Calculated properties

LiAcNI (#160) was studied in r2SCAN with spin–orbit coupling, where its r2SCAN+SOC band gap equals 1.81 eV. Within r2SCAN with spin–orbit coupling, KLuP2S6 (P-1) is found to have a r2SCAN+SOC band gap of 2.95 eV. Within r2SCAN with spin–orbit coupling, C30H14F10 (#2) is found to have a r2SCAN+SOC band gap of 1.37 eV. C10H10Cl2N2OS (#2) was studied in r2SCAN with spin–orbit coupling, where its r2SCAN+SOC band gap equals 2.86 eV. Within r2SCAN with spin–orbit coupling, BaPdP2O7 (#62) is found to have a r2SCAN+SOC band gap of 1.11 eV. Within r2SCAN with spin–orbit coupling, MgHfIrAl (F-43m) is found to have a r2SCAN+SOC band gap of 1.20 eV. Y6CdSi2S14 (P3) was studied in r2SCAN with spin–orbit coupling, where its r2SCAN+SOC band gap equals 2.37 eV. Within r2SCAN with spin–orbit coupling, ScHS (#187) is found to have a r2SCAN+SOC band gap of 1.22 eV. Within r2SCAN with spin–orbit coupling, Ra3SrTe4 (#65) is found to have a r2SCAN+SOC band gap of 1.86 eV. Within r2SCAN with spin–orbit coupling, SrSnTeSe (#25) is found to have a r2SCAN+SOC band gap of 0.42 eV. AgHgI (#6) was studied in r2SCAN with spin–orbit coupling, where its r2SCAN+SOC band gap equals 0.68 eV. NbI2Br2 (Immm) was studied in r2SCAN with spin–orbit coupling, where its r2SCAN+SOC band gap equals 1.00 eV.